Calculations on Li3SnSiO4(BO3) (space group P21/m) with DFT (r2SCAN) yield an energy of formation of -2.41 eV per atom.
Calculations on MgPb2SnTe3S (space group Pm, no. 6) with PET-OMat-S (machine-learned potential) yield an energy of formation of -0.52 eV per atom.